- V7SrO12 (space group C2/m): r2SCAN+U convex hull distance ΔE_hull 108 meV/atom, D(EF) 0.17 per eV per atom, γ_band 8.2 mJ/(mol K²), mass density 5.06 g/cc
- CuCo2Zr6 (space group Immm): r2SCAN convex hull distance ΔE_hull 85 meV/atom, cohesive energy of the solid 5.38 eV atom⁻¹, D(EF) 0.92 per eV per atom, γ_band 19.53 mJ/(mol K²), mass density 7.03 g/cc
- MgHfPdAg (space group F-43m): r2SCAN convex hull distance ΔE_hull 81 meV/atom, cohesive energy of the solid 4.13 eV atom⁻¹, D(EF) 0.57 per eV per atom, γ_band 5.40 mJ/(mol K²), mass density 9.75 g/cc, formation energy with SOC -0.367 eV atom⁻¹
- In3Ni2Y (space group P6/mmm): r2SCAN convex hull distance ΔE_hull 142 meV/atom, cohesive energy of the solid 3.73 eV atom⁻¹, D(EF) 0.51 per eV per atom, γ_band 7.26 mJ/(mol K²), mass density 7.83 g/cc
- LaPt2AuSi (space group P4/nmm): r2SCAN convex hull distance ΔE_hull 0.0 meV/atom, cohesive energy of the solid 5.73 eV atom⁻¹, D(EF) 0.46 per eV per atom, γ_band 5.40 mJ/(mol K²), mass density 12.88 g/cc, formation energy with SOC -1.033 eV atom⁻¹
- AlPd2Mg3 (space group Fd-3m): r2SCAN convex hull distance ΔE_hull 0.0 meV/atom, cohesive energy of the solid 3.47 eV atom⁻¹, D(EF) 0.40 per eV per atom, γ_band 5.70 mJ/(mol K²), mass density 5.01 g/cc
- SnPdCoTi (space group I-4m2): r2SCAN convex hull distance ΔE_hull 94 meV/atom, cohesive energy of the solid 4.60 eV atom⁻¹, D(EF) 0.39 per eV per atom, γ_band 3.72 mJ/(mol K²), mass density 8.94 g/cc, formation energy with SOC -0.406 eV atom⁻¹
- W4ZrSc (space group F-43m): r2SCAN convex hull distance ΔE_hull 37 meV/atom, cohesive energy of the solid 6.96 eV atom⁻¹, D(EF) 0.61 per eV per atom, γ_band 8.70 mJ/(mol K²), mass density 13.11 g/cc, formation energy with SOC -0.018 eV atom⁻¹
- Au3CuGe (space group P21/m): r2SCAN convex hull distance ΔE_hull 102 meV/atom, cohesive energy of the solid 3.53 eV atom⁻¹, D(EF) 0.26 per eV per atom, γ_band 3.05 mJ/(mol K²), mass density 14.61 g/cc, formation energy with SOC 0.070 eV atom⁻¹
- Sn2In3IrLa3 (space group P-62m): r2SCAN convex hull distance ΔE_hull 0.0 meV/atom, cohesive energy of the solid 4.44 eV atom⁻¹, D(EF) 0.26 per eV per atom, γ_band 5.58 mJ/(mol K²), mass density 8.19 g/cc, formation energy with SOC -0.814 eV atom⁻¹
- GaCo3Ti2 (space group P-3m1): r2SCAN convex hull distance ΔE_hull 8 meV/atom, cohesive energy of the solid 4.87 eV atom⁻¹, D(EF) 0.32 per eV per atom, γ_band 4.50 mJ/(mol K²), mass density 7.53 g/cc
- Al2AuPd8 (space group Immm): r2SCAN convex hull distance ΔE_hull 31 meV/atom, cohesive energy of the solid 4.42 eV atom⁻¹, D(EF) 0.38 per eV per atom, γ_band 9.8 mJ/(mol K²), mass density 10.92 g/cc, formation energy with SOC -0.471 eV atom⁻¹
- ordered YGa1.5Al1.5 (space group R-3m): r2SCAN convex hull distance ΔE_hull 58 meV/atom, cohesive energy of the solid 3.94 eV atom⁻¹, D(EF) 0.31 per eV per atom, γ_band 2.88 mJ/(mol K²), mass density 5.03 g/cc
- Cr4MgSe8 (space group F-43m): r2SCAN convex hull distance ΔE_hull 46 meV/atom, cohesive energy of the solid 3.59 eV atom⁻¹, D(EF) 0.16 per eV per atom, γ_band 4.8 mJ/(mol K²), mass density 5.02 g/cc
- Rh2Mg3Ba (space group Cmcm): r2SCAN convex hull distance ΔE_hull 76 meV/atom, cohesive energy of the solid 3.32 eV atom⁻¹, D(EF) 0.35 per eV per atom, γ_band 4.86 mJ/(mol K²), mass density 5.26 g/cc
- Ni6GaAs (space group P4/mmm): r2SCAN convex hull distance ΔE_hull 27 meV/atom, cohesive energy of the solid 4.43 eV atom⁻¹, D(EF) 0.55 per eV per atom, γ_band 10.32 mJ/(mol K²), mass density 9.31 g/cc
- Ir2Y3Ge4 (space group C2/m): r2SCAN convex hull distance ΔE_hull 45 meV/atom, cohesive energy of the solid 5.59 eV atom⁻¹, D(EF) 0.43 per eV per atom, γ_band 9.18 mJ/(mol K²), mass density 8.78 g/cc, formation energy with SOC -0.904 eV atom⁻¹
- InPtPdY (space group P-6m2): r2SCAN convex hull distance ΔE_hull 8 meV/atom, cohesive energy of the solid 5.06 eV atom⁻¹, D(EF) 0.57 per eV per atom, γ_band 5.40 mJ/(mol K²), mass density 10.39 g/cc, formation energy with SOC -0.968 eV atom⁻¹
- PtTaTi2N (space group P4/mmm): r2SCAN convex hull distance ΔE_hull 85 meV/atom, cohesive energy of the solid 6.70 eV atom⁻¹, D(EF) 0.56 per eV per atom, γ_band 6.55 mJ/(mol K²), mass density 11.53 g/cc, formation energy with SOC -1.147 eV atom⁻¹
- Sc5Sb4Te (space group Immm): r2SCAN+rVV10 convex hull distance ΔE_hull 5 meV/atom, cohesive energy of the solid 4.67 eV atom⁻¹, D(EF) 0.25 per eV per atom, γ_band 6.0 mJ/(mol K²), mass density 5.55 g/cc, formation energy with SOC -1.193 eV atom⁻¹
- Ga12Pt7Ba2 (space group P-6): r2SCAN convex hull distance ΔE_hull 27 meV/atom, cohesive energy of the solid 4.43 eV atom⁻¹, D(EF) 0.31 per eV per atom, γ_band 15.1 mJ/(mol K²), mass density 10.84 g/cc, formation energy with SOC -0.697 eV atom⁻¹
- YFe9Al2 (space group P4/mbm): r2SCAN convex hull distance ΔE_hull 78 meV/atom, cohesive energy of the solid 4.51 eV atom⁻¹, D(EF) 0.68 per eV per atom, γ_band 19.3 mJ/(mol K²), mass density 6.43 g/cc
- PtAgBi6 (space group R-3): r2SCAN+rVV10 convex hull distance ΔE_hull 122 meV/atom, cohesive energy of the solid 3.05 eV atom⁻¹, D(EF) 0.43 per eV per atom, γ_band 8.16 mJ/(mol K²), mass density 11.41 g/cc, formation energy with SOC 0.050 eV atom⁻¹
- Sc8Cu2In (space group C2/m): r2SCAN convex hull distance ΔE_hull 45 meV/atom, cohesive energy of the solid 4.06 eV atom⁻¹, D(EF) 0.64 per eV per atom, γ_band 16.6 mJ/(mol K²), mass density 4.22 g/cc